Computed values

Y3RuO7 (Amm2, No. 38) / DFT (r2SCAN) (remark: without LO-TO splitting) / highest phonon wavenumber at q = 0 (without LO–TO splitting) 816 cm⁻¹